defect chalcopyrite cadmium indium telluride (space group I-4, no. 82), electrons in the conduction band; r2SCAN with spin–orbit coupling; maximum S²σ/τ at 300 K 8.4 ×10¹⁰ W/(m K² s); maximum S²σ/τ at 600 K 29 ×10¹⁰ W/(m K² s); maximum S²σ/τ at 900 K 50 ×10¹⁰ W/(m K² s)
scheelite-type SrZnF₄, electrons in the conduction band; HSE06 with spin–orbit coupling; maximum S²σ/τ at 300 K 3.1 ×10¹⁰ W/(m K² s); maximum S²σ/τ at 600 K 8.6 ×10¹⁰ W/(m K² s); maximum S²σ/τ at 900 K 16 ×10¹⁰ W/(m K² s)
NaBa₄CuO₄(CO₃)₂ (space group I-42m, no. 121), p-type conduction; r2SCAN with spin–orbit coupling; maximum S²σ/τ at 300 K 7.3 ×10¹⁰ W/(m K² s); maximum S²σ/τ at 600 K 13 ×10¹⁰ W/(m K² s); maximum S²σ/τ at 900 K 17 ×10¹⁰ W/(m K² s)
C₆H₈AgIN₂ (space group P-1, no. 2), p-type conduction; r2SCAN with spin–orbit coupling; maximum S²σ/τ at 300 K 9.1 ×10¹⁰ W/(m K² s); maximum S²σ/τ at 600 K 11 ×10¹⁰ W/(m K² s); maximum S²σ/τ at 900 K 12 ×10¹⁰ W/(m K² s)
orthorhombic perovskite potassium cadmium fluoride, p-type conduction; HSE06 with spin–orbit coupling; maximum S²σ/τ at 300 K 35 ×10¹⁰ W/(m K² s); maximum S²σ/τ at 600 K 64 ×10¹⁰ W/(m K² s); maximum S²σ/τ at 900 K 84 ×10¹⁰ W/(m K² s)
zinc beryllium selenide ZnBe₃Se₄ (space group P-43m, no. 215), p-type conduction; HSE06 with spin–orbit coupling; highest power factor normalised by the relaxation time at 600 K with a Seebeck coefficient of magnitude no less than 100 microvolts per K 25 ×10¹⁰ W/(m K² s)
neighborite (sodium magnesium fluoride), electrons in the conduction band; HSE06 with spin–orbit coupling; maximum S²σ/τ at 300 K 3.1 ×10¹⁰ W/(m K² s); maximum S²σ/τ at 600 K 8.7 ×10¹⁰ W/(m K² s); maximum S²σ/τ at 900 K 16 ×10¹⁰ W/(m K² s)
strontium monofluorophosphate (SrPO₃F) (space group P2₁/c, no. 14), electrons in the conduction band; r2SCAN with spin–orbit coupling; maximum S²σ/τ at 300 K 2.9 ×10¹⁰ W/(m K² s); maximum S²σ/τ at 600 K 8.2 ×10¹⁰ W/(m K² s); maximum S²σ/τ at 900 K 15 ×10¹⁰ W/(m K² s)